Calculated properties

At the r2SCAN+U level, monoclinic FeGaSbO$_{6}$ in C2/c shows an energy above hull of 178 meV/atom, a density of 5.91 g/cm³ and a formation energy with spin-orbit coupling of -1.555 eV/atom.
At the r²SCAN level, orthorhombic VCrP$_{2}$ in Pmc2$_{1}$ shows a states at the Fermi level per eV per atom of its element (V 3d) of 0.14, a states at the Fermi level per eV per atom of its element (Cr 3d) of 0.059 and a states at the Fermi level per eV per atom of its element (P 3p) of 0.030.
At the r2SCAN with HSE06 band edges level, lanthanum substituting for calcium (La$_\text{Ca}$) in cubic CaF$_{2}$ in Fm$\bar{3}$m (in the growth that favours it most) (remark: further charges may be stable) shows a formation energy with Fermi level at valence band top (charge +1) of -6.90 eV.
According to r²SCAN, LaAgAu in P-6m2 has a states at the Fermi level of 0.73 per eV per atom.